Calculated properties

* tetragonal BaSrCaTcO6 (I-4): r2SCAN cell volume 282.9 Å³, number of formula units Z 2